Calculated properties

BaFe4Sb12 (space group Im-3); r2SCAN; states at the Fermi level: 0.33 per eV per atom
MnCoGa2 (space group P4/mmm); r2SCAN; states at the Fermi level: 0.40 per eV per atom
ordered Hf0.5Ti0.5Ta7 (space group Cmmm); r2SCAN; states at the Fermi level: 1.36 per eV per atom
Y3Pd12In (space group P4/mmm); r2SCAN; states at the Fermi level: 0.48 per eV per atom
HfPd9Bi2 (space group P4/mmm); r2SCAN; states at the Fermi level: 0.63 per eV per atom
Ba3ZnP3 (space group Cmce); r2SCAN+rVV10; states at the Fermi level: 0.79 per eV per atom
Y2Ru3 (space group Cmce); r2SCAN; states at the Fermi level: 0.59 per eV per atom
Ag4Au2Sn (space group C2/m); r2SCAN; states at the Fermi level: 0.21 per eV per atom